DFT results

HSE run on trigonal SrZn₂As₂ (space group P-3m1, No. 164) finished: calculated VBM–CBM gap = 1.17 eV
WC run on monoclinic YSc₂Cu₃O₆ (space group C2/m, No. 12) finished: calculated VBM–CBM gap = 2.35 eV